DFT results

hexagonal CsBaCO3F (space group P-6m2) / SevenNet-0 (machine-learned potential) / G_Hill: 15.44 GPa / Hill-averaged Young's modulus: 40.23 GPa / C11: 60.46 GPa / C12: 28.22 GPa / C13: 16.29 GPa / C33: 63.43 GPa
tetragonal ScNbFe2 (space group P4/mmm) / r2SCAN / colour parameter L*: 78 / CIELAB a*: 3 / b*: -1 / chroma C*: 3
monoclinic CaRhF6 (space group C2/m) / r2SCAN / ΔH_f: -2.67 eV per atom
cubic AlSb(110)/tetragonal CuInTe2(110) heterostructure / r²SCAN+rVV10 (remark: this method missed its lab check) / conduction-band offset (AlSb minus CuInTe2): 0.74 eV
cubic Ge(110)/tetragonal CdSiAs2(110) heterostructure / r²SCAN+rVV10 (remark: not checked against measurements) / valence-band offset (Ge minus CdSiAs2): 0.80 eV / conduction-band offset (Ge minus CdSiAs2): 0.05 eV
orthorhombic GdRhO3 (space group Pnma) / r2SCAN / ΔE_hull: 0.0 meV atom⁻¹ / cohesion energy: 5.98 eV per atom / crystal density: 8.76 g/cm³
triclinic Rb2TiSeS2 (space group P-1) / HSE06 / computed bandgap energy: 2.35 eV
monoclinic NaLiCdO2 (space group C2/m), +2.25% biaxial strain in the (001) plane, other dimensions held / r²SCAN+D3(BJ) / computed bandgap energy: 1.51 eV
hexagonal Mn4ZnGeN2 (space group P-6m2) / r2SCAN / electric field gradient V_zz at Zn: -5.87 ×10²¹ V/m² / Zn-site field-gradient asymmetry parameter: 0.00 / Zn quadrupolar coupling magnitude: 17.3 MHz / highest pure quadrupole resonance frequency of zinc: 5.19 MHz / electric field gradient V_zz at Ge: -15.4 ×10²¹ V/m² / Ge-site field-gradient asymmetry parameter: 0.39
interface of AlxGa1−xN (x = 0.75) with InxAl1−xN (x = 0.375), pseudomorphic on GaN(0001) / HSE06 + SOC / conduction-band offset (In0.375Al0.625N minus Al0.75Ga0.25N): -1.32 eV / computed bandgap of Al0.75Ga0.25N: 4.54 eV
rutile SnO2 (space group P42/mnm), H_i-F_O complex / HSE06 / binding energy of the complex for Fermi energy at the valence band edge (positive means attraction): -0.33 eV / binding energy of the complex for Fermi energy at mid-gap (positive means attraction): -0.33 eV / binding energy of the complex for Fermi energy at the conduction band edge (positive means attraction): -0.33 eV / binding energy of the complex for neutral defects (positive means attraction): -0.33 eV
cubic Hf3InB (space group Pm-3m) / r2SCAN / bulk elastic modulus: 132 GPa
hexagonal Hf4GePN2 (space group P-6m2) / r2SCAN / ρλ along the worst axis: 35.9 ×10⁻¹⁶ Ω m²
BaCuVS3 (space group Cmcm) / r2SCAN / number of 5p electrons per barium atom in filled states: 6.0 / barium 5p band centre (filled states only, Fermi level at zero): -13.17 eV / number of 3d electrons per copper atom in filled states: 9.6 / copper 3d band centre (filled states only, Fermi level at zero): -2.61 eV / number of 3d electrons per vanadium atom in filled states: 3.6 / vanadium 3d band centre (filled states only, Fermi level at zero): -1.96 eV
orthorhombic Rh2O3(010) with a cubic La2Hf2O7(110) overlayer / r²SCAN+rVV10 / work of interfacial separation: 1.40 J m-2 / minimum atom–atom distance between film and substrate: 2.00 angstrom / interface dipole potential: -0.87 eV
75.7ZnO-8.1Ga2O3-16.2SiO2 glass (mol%) / r²SCAN+rVV10 (remark: a learned potential made the glass) / mass per unit volume: 4.847 g/cm³ / Young's modulus E: 84.058 GPa / mean number of nearest neighbours around a cation: 4.124 / average bond distance: 1.908 angstrom / energy of formation: -1.914 eV per atom
Mg3ZnTe4 (space group I-42m) / DSH / computed bandgap energy: 3.41 eV
rhombohedral Mg2GaCr3S8 (space group R-3m) / r2SCAN / ΔE_hull: 28 meV atom⁻¹ / cohesion energy: 4.06 eV per atom / crystal density: 3.31 g/cm³
orthorhombic Ba2Cu3P4 (space group Ibam), electron transport / r²SCAN + SOC (remark: The undoped crystal's own electrons and holes change the coefficient by 10 μV/K or more up to 10²¹ per cm³ at 300 K, up to 10²¹ at 600 K and up to 10²¹ at 900 K, and the second set's often at heavier doping and lower temperature too. Those values, of which some even have their sign reversed, hang on the overlap, and on giving electrons and holes the same relaxation time. r2SCAN can close a real gap. HSE06 gives these bands no gap) / absolute Seebeck coefficient S(T = 300 K) at doping level N = 1e+18 cm⁻³: 1 μV/K / absolute Seebeck coefficient S(T = 300 K) at doping level N = 1e+19 cm⁻³: 1 μV/K / absolute Seebeck coefficient S(T = 300 K) at doping level N = 1e+20 cm⁻³: 2 μV/K / absolute Seebeck coefficient S(T = 300 K) at doping level N = 1e+21 cm⁻³: 9 μV/K
tetragonal V3AuCu (space group I4mm) / PBEsol / lowest optical phonon frequency at Γ (imaginary shown as negative): 119.5 cm^-1 / phonon contribution to the basal-plane electrical resistivity at room temperature: 38.69 μΩ cm / phonon-limited resistivity along the c axis at room temperature: 59.92 μΩ cm / electron-phonon mass enhancement parameter λ: 0.557 / electronic mean free path at room temperature: 2.755 nm
hexagonal Fe3Sn, dilute Ca dopant / r2SCAN (remark: it replaces Sn) / enthalpy of dissolution per solute atom at saturation: 2.83 eV / volume difference relative to the pure host: 9.6 Å³ per solute atom
La4ZrSn3 (space group I4/mcm) / r2SCAN / average spin moment per Zr atom including induced moments: 2.32 μ_B
NaNbCl6 (2L) / r²SCAN+rVV10 / interlayer separation energy: 0.227 J m-2 / interlayer shear force constant per unit area: 15.2 GPa/nm / vertical separation Δz from the lower layer's top atom to the upper layer's bottom atom: 0.113 angstrom
tetragonal Rb2MgCl4 (space group I4/mmm) / rSCAN (remark: doubtful: it includes the strain energy of another functional's geometry) / ΔH_f: -2.23 eV per atom